Computed values

1. ordered Ba0.5Ca0.5F (space group R-3m, No. 166): SOGGA computed band gap E_g 0.0 eV
2. Ca-Ag-Zn compound Ca6AgZn5 (space group Cmmm, No. 65): r2SCAN meta-GGA ω_p 5.08 eV, v_F,rms 6.24 ×10⁵ m/s, resistivity–mean free path product (ρλ) 12.9 ×10⁻¹⁶ Ω m², lowest Drude plasma frequency 4.69 eV, maximum plasma frequency 5.62 eV, ρλ product along the best axis 11.0 ×10⁻¹⁶ Ω m²